We ran r²SCAN+rVV10 shifted to the HSE06 gap on cesium cobalt selenide (Cs7Co4Se8) (C2/c, monoclinic) and found that its n(0) is 2.27, its ε_inf is 5.15, its n(589 nm) is 1.76, its Δn(λ → ∞) is 0.013, its optical birefringence at 589 nm is 0.311 and its direct absorption edge (α = 1 μm⁻¹) is 1.48 eV.
When cobalt indium tin oxide (Co2InSnO6) (R3, rhombohedral) is calculated with r²SCAN+U, the theoretical minimum direct band gap is 2.72 eV and the theoretical E_gap with SO coupling is 2.41 eV.
When intermetallic La2Pd9Bi (P4/mmm, tetragonal) is calculated with DFT (r2SCAN), the CIELAB lightness is 76, the a* coordinate in CIELAB color space is 0.00, the b* is -1 and the chroma C* is 1.
When Pr2TeSe2 (I-42d, tetragonal) is calculated with r²SCAN+rVV10, the G-modulus is 33 GPa and the E-modulus is 83 GPa.
When BaCu2Zn (R3m) is calculated with DFT (r2SCAN), the avg. Bader charge (Ba) is 1.14 e, the avg. Bader charge (Cu) is -0.45 e and the avg. Bader charge (Zn) is -0.25 e.
We ran DFT (r2SCAN) on titanium iridium germanide (Ti2Ir5Ge) (Pbam, orthorhombic) and found that its imaginary part of the interband dielectric function at 3 eV is 38 and its imaginary part of the interband dielectric function at 5 eV is 12.
We ran DFT (r2SCAN) on K7SrLu2B15O30 (R32, rhombohedral) and found that its G-modulus is 19.3 GPa, its E-modulus is 51.6 GPa, its Poisson coefficient is 0.34, its volumetric mass density is 2.99 g/cm3, its bulk modulus under hydrostatic loading is 52.6 GPa and its elastic anisotropy index Aᵁ is 6.0.
When K2Ba(CO3)2 (R-3m, rhombohedral) is calculated with r²SCAN shifted to the HSE06 gap, the n(0) is 1.56, the ε_inf is 2.45, the n(589 nm) is 1.58, the Δn(λ → ∞) is 0.112, the optical birefringence at 589 nm is 0.118 and the Abbe coefficient is 62.
We ran r²SCAN+SOC on valence-band holes in α-BBO (BBO) and found that its Seebeck coefficient S at T = 900 K and doping concentration 1e+18 cm⁻³ is 776 μV K⁻¹, its Seebeck coefficient S at T = 900 K and doping concentration 1e+19 cm⁻³ is 577 μV K⁻¹, its Seebeck coefficient S at T = 900 K and doping concentration 1e+20 cm⁻³ is 378 μV K⁻¹ and its Seebeck coefficient S at T = 900 K and doping concentration 1e+21 cm⁻³ is 177 μV K⁻¹.
When magnesium mercury selenide (MgHgSe2) (P3m1, trigonal) is calculated with hybrid DFT (HSE06), the theoretical bandgap energy is 1.14 eV.
When C24H32N10O10Zn (P-1, triclinic) is calculated with r²SCAN+rVV10 shifted to the HSE06 gap, the refractive index at 22° from [001] at a wavelength of 589 nm is 1.51, the refractive index for 589 nm light polarised at an angle of 34° to the a-axis is 1.85 and the n(589 nm) at 8° from the b axis is 2.01.
We ran DFT (r2SCAN) on 193Ir Mössbauer spectroscopy of indium iridium oxide (In6IrO12) (R-3, rhombohedral) and found that its isomeric shift of iridium referred to Ir metal is 0.80 mm/s.
We ran OFR2 on intermetallic Nb2Cr3Mo (R-3m, rhombohedral) and found that its mean atomic volume is 14.3 Å³ per atom.
When HfTi2C2N (P3m1, trigonal) is calculated with DFT (r2SCAN), the phonon-induced electrical resistivity parallel to the basal plane at room temperature is 11.41 micro-ohm cm, the phonon resistivity ρ_ph parallel to c at room temperature is 19.63 micro-ohm cm, the EPC constant λ is 0.304 and the electron mean free path λ (300 K) is 11.35 nm.
We ran r²SCAN+rVV10 shifted to the HSE06 gap on CsHfSe2F (P2_1/m, monoclinic) and found that its index of refraction for 589 nm light polarized perpendicular to the bc-plane is 2.11, its refractive index for 589 nm light polarised parallel to the c-axis is 2.43 and its refractive index for 589 nm light polarised parallel to the b-axis is 2.97.
When intermetallic Ca2AuGa (P2_1/m, monoclinic) is calculated with DFT (r2SCAN), the V_zz(Ga) is -1.56 ×10²¹ V/m², the (V_xx − V_yy)/V_zz at the Ga site is 0.28, the Ga NQCC (absolute value) is 6.45 MHz and the frequency of the uppermost Ga NQR line is 3.26 MHz.